Calculated properties

Calculations on MoReTe2 (Pm) with r2SCAN+rVV10 yield a majority-minus-minority spin polarisation of the current of 0.0 %, a Fermi velocity (RMS average) of 4.00 10⁵ m/s, a minimum directional plasma frequency of 0.26 eV, a ρλ figure of merit of 65.5 10⁻¹⁶ Ω m², a resistivity × electron MFP, best axis of 23.3 10⁻¹⁶ Ω m² and a ρλ along the worst axis of 828.9 10⁻¹⁶ Ω m².